YSc6Zr (P-6m2) was studied in r²SCAN, where its V_zz(Y) equals 1.41 ×10²¹ V/m², its Y quadrupolar asymmetry parameter η_Q equals 0.00, its V_zz(Zr) equals 0.48 ×10²¹ V/m², its Zr quadrupolar asymmetry parameter η_Q equals 0.00, its magnitude of the Zr quadrupole coupling constant equals 2.02 MHz and its highest nuclear quadrupole resonance frequency of zirconium equals 0.607 MHz.

BaHfWN4 (P21/m) was studied in HSE12, where its computed lowest direct band-gap energy E_dir equals 3.351 eV.

La2RuIrP2O2 (P-4m2) was studied in r²SCAN, where its average partial charge on lanthanum by Bader partitioning equals 2.01 e, its average partial charge on ruthenium by Bader partitioning equals -0.04 e, its average partial charge on iridium by Bader partitioning equals -0.51 e, its average partial charge on phosphorus by Bader partitioning equals -0.39 e and its average partial charge on oxygen by Bader partitioning equals -1.34 e.

CuBe (Pm-3m) was studied in r²SCAN, where its plasma energy ħω_p equals 9.7 eV, its Fermi-surface rms of the electron group velocity equals 1.22 ×10⁶ m/s, its Allen–Dynes logarithmically averaged phonon energy equals 29 meV, its coupling-weighted RMS phonon energy equals 39 meV, its EPC constant λ × second moment of the phonon energy ⟨ω²⟩ equals 500 meV² and its median phonon energy weighted by α²F(ω)/ω equals 22 meV.

Within r²SCAN, Y4AuGa12 (Im-3m) is found to have a single-crystal elastic constant C11 of 144 GPa, a single-crystal elastic constant C12 of 53.8 GPa and a single-crystal elastic constant C44 of 55.2 GPa.

Within r2SCAN+rVV10, RbBeP (Pnma, orthorhombic) is found to have a single-crystal elastic constant C11 of 39.8 GPa, a single-crystal elastic constant C12 of 2.9 GPa, a single-crystal elastic constant C13 of 26.2 GPa, a single-crystal elastic constant C22 of 140 GPa, a single-crystal elastic constant C23 of 7.2 GPa and a single-crystal elastic constant C33 of 44.0 GPa.

ScZnGa (P63/mmc, hexagonal) was studied in r²SCAN, where its mean Bader atomic volume of scandium equals 11.9 Å^3, its mean Bader atomic volume of zinc equals 18.2 Å^3 and its mean Bader atomic volume of gallium equals 21.8 Å^3.

Within r²SCAN, CrSi2-type HfSn2 is found to have a modulus of elasticity in shear of 61.4 GPa, a Young's modulus E of 153 GPa, a ν of 0.25, a density of 10.3 g cm⁻³, a hydrostatic bulk modulus of 101 GPa and an A_U of 0.55.

Within r²SCAN, HoErO2(CN2) (P3m1, trigonal) (remark: 4f levels left out) is found to have an E_above_hull of 0.0 meV/atom and a density of 7.10 g cm⁻³.

Within r²SCAN, FeTi6N4 (Cmcm, orthorhombic) is found to have a modulus of elasticity in shear of 156 GPa, a Young's modulus E of 385 GPa, a ν of 0.24, a density of 5.56 g cm⁻³, a hydrostatic bulk modulus of 243 GPa and an A_U of 0.04.

SrNiIrAl5 (Imm2, orthorhombic) was studied in r²SCAN, where its 3d-projected electron count per Ni site in the occupied bands equals 8.9, its centroid of the occupied Ni 3d PDOS (E_F = 0) equals -2.22 eV, its 5d-projected electron count per Ir site in the occupied bands equals 8.3, its centroid of the occupied Ir 5d PDOS (E_F = 0) equals -3.26 eV, its 3p-projected electron count per Al site in the occupied bands equals 2.3 and its centroid of the occupied Al 3p PDOS (E_F = 0) equals -3.30 eV.

The Vac_Si defect in β-K2SO4-type barium orthosilicate was studied in r2SCAN with HSE06 band edges (remark: further charges may be stable), where its ε(0/2-) − E_v equals 2.78 eV, its E_c − ε(0/2-) equals 3.64 eV, its ε(2-/3-) − E_v equals 3.06 eV, its E_c − ε(2-/3-) equals 3.36 eV, its ε(3-/4-) − E_v equals 3.18 eV and its E_c − ε(3-/4-) equals 3.24 eV.

Within r²SCAN, Zn8GaAl2 (C2/m, monoclinic) is found to have a volume-normalised absorption cross-section of a small spherical particle in water over 400–700 nm of 6.2 μm²/μm³ and a volume-normalised absorption cross-section of a small spherical particle in water over 700–1350 nm of 0.41 μm²/μm³.

I4/mcm CoSn2(110) on P-4m2 InGaSb2(001) [zincblende (100)] was studied in r2SCAN+rVV10 with HSE06 band edges (remark: this method failed a lab check: a barrier's change between two metals on one substrate), where its n-type Schottky barrier equals 0.15 eV and its p-type Schottky barrier equals -0.04 eV.

Within rMS-RPBEl, YAu2Si2 (I4/mmm, tetragonal) is found to have a DOS within ~0.4 eV of E_F of 0.241 states/eV per atom.

Within r²SCAN, AgAl (Pmmn) is found to have a V_zz(Ag) of -2.81 ×10²¹ V/m², an Ag quadrupolar asymmetry parameter η_Q of 0.21, a V_zz(Al) of -1.30 ×10²¹ V/m², an Al quadrupolar asymmetry parameter η_Q of 0.81, a magnitude of the Al quadrupole coupling constant of 4.60 MHz and a highest nuclear quadrupole resonance frequency of aluminum of 1.25 MHz.